DFT results

WC predicts that tetragonal AgGaSn2 (space group P4/mmm) has a unit-cell volume of 88.73 Å³, a number of formula units Z of 1 and a volume per atom of 22.18 Å³. DFT (LDA) gives tetragonal CoNiSi2 (space group P4/mmm) a unit-cell volume (4 atoms) of 41.82 Å³. DFT-r2SCAN predicts that Ni9Al6Si10 (space group Imm2) has a unit-cell volume (Z = 2) of 654.0 Å³. DFT-r2SCAN predicts that tetragonal PaPdP2 (space group I4/mmm) has a unit-cell volume of 280.8 Å³ and a number of atoms in the cell of 16. r2SCAN+rVV10 predicts that CdTcI2Cl4 (space group P-1) has a unit-cell volume of 218.0 Å³ and a number of atoms in the cell of 8. DFT-PBEsol predicts that triclinic Pd2Pt13 (space group P-1) has a unit-cell volume (Z = 1) of 224.3 Å³ and a volume per atom of 14.95 Å³. MACE-MPA-0 (machine-learned potential) predicts that beta-GaAlO3 (space group C2/m) has a unit-cell volume (Z = 4) of 203.1 Å³. DFT-r2SCAN gives Mg2Zn3Se5 (space group Imm2) a unit-cell volume of 481.4 Å³ and a number of formula units Z of 2. SevenNet-0 (machine-learned potential) predicts that monoclinic InAlAsBi (space group Pm) has a unit-cell volume of 248.3 Å³, a number of formula units Z of 2 and a volume per atom of 31.04 Å³. r2SCAN+rVV10 gives NiMnF8 (space group C2/m) a unit-cell volume (Z = 2) of 223.2 Å³ and a volume per atom of 11.16 Å³. HSEsol gives Li2PdSb (space group F-43m) a unit-cell volume (Z = 4) of 246.3 Å³. PW91 gives hexagonal HfZrN2 (space group P-6m2) a unit-cell volume of 48.05 Å³ and a number of atoms in the cell of 4.